Calculated properties

According to r²SCAN+U+rVV10, NH4V3O7 [P-1] has a saturation magnetisation μ_0M_s of 0.16 T.